Simulation summary

HSE06 predicts that cubic NiP2 has a computed bandgap of 0.0 eV. As measured, NiP2 (C2/c) has an optical gap of 0.73 eV (300 K, direct).

HSEsol predicts that Ga2Cr2SeS5 (No. 8) (AFM stacking of FM (001) layers) has a computed bandgap of 2.0 eV.

r2SCAN0 predicts that LiSrP (No. 194) has a computed bandgap of 3.0 eV.

HSE06 gives SnIn3Sc3Se8 (No. 166) (4 GPa) a computed bandgap of 0.0 eV.